First-principles data

orthorhombic PbZrO<sub>3</sub> [Pnma] by DFT (PBE) → unit cell volume 292.1 Å³, number of formula units Z 4, volume per atom 14.61 Å³
monoclinic Li<sub>5</sub>NpSe<sub>5</sub> [C2/m] by r2SCAN meta-GGA → cell volume V 506.0 Å³, number of formula units Z 2
Y2Cd [I4/mmm] by r2SCAN meta-GGA → volume of the unit cell 172.4 Å³, number of formula units Z 2
cubic ScPt<sub>2</sub>Zn [Fm-3m] by mBEEF → unit cell volume (Z = 4) 251.5 Å³
rhombohedral Cs<sub>2</sub>HgS<sub>2</sub>O<sub>6</sub> [R-3m] by BLYP → unit cell volume (hexagonal axes, 33 atoms) 633.1 Å³, volume per atom 19.19 Å³
tetragonal Zn<sub>4</sub>H<sub>2</sub>SCl<sub>4</sub> [I4<sub>1</sub>/amd] by HSE06 hybrid DFT → cell volume 1041 Å³, number of formula units Z 4
orthorhombic CsH<sub>2</sub>AsO<sub>4</sub> [Fdd2] by r2SCAN meta-GGA → conventional cell volume 1025 Å³, number of formula units Z 8
monoclinic LaAlSeS [Pm] by TM → cell volume 92.85 Å³, number of formula units Z 1
tetragonal MnCoPd<sub>2</sub>Pt<sub>8</sub> [I4mm] by r2SCAN meta-GGA → cell volume 356.7 Å³, number of formula units Z 2
TiCu3Al2 [P63/mmc] by r2SCAN meta-GGA → unit cell volume 161.9 Å³, number of atoms in the cell 12
tetragonal Mg<sub>2</sub>Ni<sub>3</sub>GaH<sub>2</sub> [P4/mmm] by r2SCAN meta-GGA → volume of the conventional unit cell 83.76 Å³, number of formula units Z 1
tetragonal YNbSi [P4/nmm] by r2SCAN meta-GGA → unit-cell volume (6 atoms) 125.2 Å³
K2FeGe3Se8 [P21] by r2SCANh → unit cell volume (Z = 4) 1670 Å³
tetragonal KBiNb<sub>2</sub>O<sub>6</sub> [P4/mmm] by DFT (PBE) → cell volume 133.6 Å³, number of formula units Z 1
tetragonal NiPd<sub>12</sub>Al<sub>3</sub> [P4/mmm] by r2SCAN meta-GGA → unit cell volume 229.9 Å³, number of formula units Z 1, volume per atom 14.37 Å³
orthorhombic Co<sub>6</sub>Fe<sub>3</sub>Al<sub>2</sub>In [Immm] by SevenNet-0 (machine-learned potential) → unit cell volume 292.0 Å³, number of atoms in the cell 24
triclinic La<sub>4</sub>GeP<sub>2</sub>Se [P-1] by r2SCAN meta-GGA → cell volume V (16 atoms) 461.3 Å³
cubic YC<sub>6</sub> [Pm-3m] by DFT (PBEsol) → conventional cell volume 62.22 Å³, number of atoms in the cell 7
orthorhombic CuAu<sub>6</sub>Al<sub>2</sub> [Fmmm] by r2SCAN+rVV10 → cell volume 572.8 Å³, number of formula units Z 4
orthorhombic CaIn<sub>2</sub>S<sub>4</sub> [Cccm] by DFT (PBEsol) → unit cell volume (Z = 4) 658.2 Å³, volume per atom 23.51 Å³
CaC2-type BaC<sub>2</sub> by r2SCAN+D4 → unit cell volume (6 atoms) 137.6 Å³
trigonal SiBiTe<sub>3</sub> [P-31m] by rev-vdW-DF2 → cell volume (10 atoms) 335.0 Å³
tetragonal HfAg<sub>5</sub> [P4/mmm] by HISS → unit-cell volume 110.5 Å³, number of atoms in the cell 6
tetragonal AgBiF<sub>4</sub> [P4/mmm] by DFT (PBEsol) → volume of the conventional unit cell (6 atoms) 89.96 Å³, volume per atom 14.99 Å³
tetragonal Cd<sub>2</sub>HfSnO<sub>6</sub> [I4/m] by DFT (PBE) → volume of the conventional unit cell (20 atoms) 259.0 Å³
monoclinic Sr<sub>2</sub>V<sub>3</sub>O<sub>8</sub> [C2/m] by MACE-MPA-0 (machine-learned potential) → unit-cell volume (26 atoms) 356.7 Å³
orthorhombic TiCu<sub>2</sub> [Cmcm] by TM → unit-cell volume (12 atoms) 155.4 Å³
LiY2Al [Fm-3m] by r2SCAN meta-GGA → unit-cell volume 390.4 Å³, number of formula units Z 4
monoclinic ordered SrGa<sub>1.5</sub>Al<sub>2.5</sub> [P2] by PET-OMat-S (machine-learned potential) → unit cell volume 219.9 Å³, number of atoms in the cell 10
RuNiGe2 [P21] by PET-OMat-S (machine-learned potential) → volume of the unit cell 110.1 Å³, number of formula units Z 2
Ga3PAs2 [Cc] by r2SCAN meta-GGA → unit-cell volume 524.4 Å³, number of formula units Z 4
CaSiN2 [Pbca] by HSE06+D3 → conventional cell volume (Z = 16) 745.6 Å³, volume per atom 11.65 Å³